Calculated properties

* Sr5Bi2O2(001) surface (space group P4/mmm), outermost layer half a plane of Bi, subsurface 2 Sr: r2SCAN+rVV10 out-of-plane displacement of outer bismuth atoms (positive away from the slab centre) -0.06 Å
* PrRhSi2(110) surface (space group Cmcm), outermost layer Pr, subsurface Si: r2SCAN meta-GGA out-of-plane displacement of outer praseodymium atoms (positive away from the slab centre) -0.20 Å
* CaMoO4 (calcium molybdenum oxide) (space group C2/m), (010)-oriented surface, outermost layer 2 O (out of 6 O), subsurface Ca, half a plane of Mo, 4 O (out of 6 O) and Ca2Mo2O4: r2SCAN meta-GGA out-of-plane displacement of outer oxygen atoms (positive away from the slab centre) 0.06 Å
* LaSi3N5(001) surface (space group P2_12_12_1), outermost layer N, subsurface LaSiN: r2SCAN meta-GGA out-of-plane displacement of outer nitrogen atoms (positive away from the slab centre) -0.03 Å
* monoclinic Pt3Si(11-1) surface, outermost layer Pt, subsurface PtSi: r2SCAN meta-GGA out-of-plane displacement of outer platinum atoms (positive away from the slab centre) -0.25 Å
* EuCo2Al9 (space group P6/mmm), (10-10) surface, ending in half a plane of EuAl over 2 Al: r2SCAN meta-GGA out-of-plane displacement of outer europium atoms (positive away from the slab centre) -0.64 Å, out-of-plane displacement of outer aluminum atoms (positive away from the slab centre) 0.12 Å
* Co2MnAl (space group Fm-3m), (111) surface, ending in half a plane of Mn over Co: r2SCAN meta-GGA out-of-plane displacement of outer manganese atoms (positive away from the slab centre) -0.03 Å
* W2C (space group Pbcn), (010) surface, ending in W2C over W2C: r2SCAN meta-GGA out-of-plane displacement of outer carbon atoms (positive away from the slab centre) 0.12 Å, out-of-plane displacement of outer tungsten atoms (positive away from the slab centre) -0.14 Å
* AgCu2TaSe4(100) surface (space group P-42m), outermost layer half a plane of Cu, subsurface 2 Se: r2SCAN+rVV10 out-of-plane displacement of outer copper atoms (positive away from the slab centre) -0.30 Å
* half-Heusler ZrPtSn(100) surface, outermost layer half a plane of Pt, subsurface ZrSn: r2SCAN meta-GGA out-of-plane displacement of outer platinum atoms (positive away from the slab centre) -0.37 Å
* Zr6GaC4 (space group Cmcm), (021) surface, ending in half a plane of Zr over ZrGa: r2SCAN meta-GGA out-of-plane displacement of outer zirconium atoms (positive away from the slab centre) -0.30 Å
* LiBeSb (space group P63mc), (11-20) surface, ending in LiBeSb over LiBeSb: r2SCAN meta-GGA out-of-plane displacement of outer beryllium atoms (positive away from the slab centre) -0.27 Å, out-of-plane displacement of outer antimony atoms (positive away from the slab centre) 0.06 Å, out-of-plane displacement of outer lithium atoms (positive away from the slab centre) 0.02 Å
* CsScCl3(11-20) surface (space group P6_3/mmc), outermost layer half a plane of Cl, subsurface CsScCl: r2SCAN+rVV10 out-of-plane displacement of outer chlorine atoms (positive away from the slab centre) -0.07 Å
* full-Heusler YPd2Bi(110) surface, outermost layer YPd2Bi, subsurface YPd2Bi: r2SCAN meta-GGA out-of-plane displacement of outer yttrium atoms (positive away from the slab centre) 0.00 Å, out-of-plane displacement of outer palladium atoms (positive away from the slab centre) -0.22 Å, out-of-plane displacement of outer bismuth atoms (positive away from the slab centre) 0.13 Å